1. FeNi3Ir2 in P-1: r²SCAN conventional cell volume 145.9 Å³, number of formula units Z 2
2. RuIr3 in Pm-3m: PET-OMat-S (machine-learned potential) volume of the conventional unit cell (Z = 1) 57.20 Å³
3. Hg2Cd3S3Se2 in Imm2, orthorhombic: r²SCAN cell volume 541.6 Å³, number of atoms in the cell 20
4. MgRuSi2 in Cmcm, orthorhombic: r²SCAN unit-cell volume (16 atoms) 232.3 Å³
5. CsLiMgS2 in I-4m2, tetragonal: PBE0 cell volume (Z = 2) 249.2 Å³
6. Sc8N5 in R-3m, rhombohedral: r²SCAN volume of the unit cell (hexagonal axes, 39 atoms) 567.5 Å³
7. NaMnSe2 in I-4m2: GGA-PBEsol unit cell volume 180.6 Å³, number of formula units Z 2
8. BaAl2Se2Te2 in Cccm, orthorhombic: mBEEF volume of the unit cell 950.7 Å³, number of atoms in the cell 28
9. Ag2HgGeS2Se2 in C2: r²SCAN volume of the conventional unit cell (16 atoms) 394.4 Å³, volume per atom 24.65 Å³
10. Lu in P63/mmc, hexagonal: DFT-LDA cell volume (2 atoms) 52.04 Å³, volume per atom 26.02 Å³
11. SrMgBe2H8 in P-3, trigonal: r²SCAN volume of the conventional unit cell 121.3 Å³, number of atoms in the cell 12
12. Cu2SnTe3 in Imm2, orthorhombic: PET-MAD-S 1.6 (machine-learned potential) unit cell volume (12 atoms) 344.9 Å³
13. W2SiP in P4mm, tetragonal: PET-OMat-S (machine-learned potential) conventional cell volume 56.44 Å³, number of atoms in the cell 4
14. Rb2Bi2Ga2O7 in P-3m1, trigonal: r²SCAN cell volume (13 atoms) 254.5 Å³
15. infinite-layer SrCuO2 in P4/mmm: GGA-PBE cell volume 54.71 Å³, number of atoms in the cell 4
16. RbNaGe2H6 in Pm, monoclinic: GGA-PBEsol volume of the unit cell (10 atoms) 159.7 Å³
17. LuTa2O5N in C2, monoclinic: GGA-PBE cell volume V (36 atoms) 465.8 Å³, volume per atom 12.94 Å³
18. Ba6Bi2ON in Fm-3m, cubic: r2SCAN+rVV10 unit cell volume 1303 Å³, number of formula units Z 4
19. Rb2Ni3S4 in Fmmm, orthorhombic: GGA-PBE volume of the unit cell 828.5 Å³, number of atoms in the cell 36, volume per atom 23.01 Å³
20. C4H8N10O8 in P-1, triclinic: r2SCAN+D4 unit cell volume 284.5 Å³, number of atoms in the cell 30
21. V8N in P42/mnm, tetragonal: r²SCAN volume of the unit cell (Z = 2) 222.9 Å³
22. Rb4PtPdC4 in P-3m1, trigonal: GGA-PBEsol unit cell volume (10 atoms) 257.6 Å³
23. TiPt3Se8 in C2/m, monoclinic: r2SCAN+D3(BJ) unit-cell volume 518.2 Å³, number of formula units Z 2
24. CsPb26Se26Br in R3m: HSEsol unit cell volume (hexagonal axes) 4670 Å³, number of atoms in the cell 162, volume per atom 28.83 Å³